With DFT-PBEsol, we obtain for Mn6FeInO2 in Fm-3m (remark: another spin order may be lower) a total spin moment of 20.27 μB/formula unit.
Calculations on Na3Ca3OsO8 in R-3m with DFT-r2SCAN yield a total spin moment per formula unit of 1.00 μB.
With DFT-r2SCAN, we obtain for Be2ZnPo3 in Fdd2 a magnetic moment of 0.00 μB/formula unit.
With DFT-r2SCAN, we obtain for Sr7ClF13 in P-6 a magnetic moment per formula unit of 0.00 μB.